First-principles data

* BaSnI (space group P-3m1): vdW-DF-cx exfoliation energy 11.5 meV/Å²
* Hf2Ti2Ag3 (space group I4/mmm), no spin: r2SCAN volume 18 Å³ per atom
* InAlSb2 (space group P-4m2): r2SCAN hole mass (harmonic mean over directions) 0.125 m_e
* HfTa2Nb2Si5 (space group R3m): rVV10 calculated band gap 0.0 eV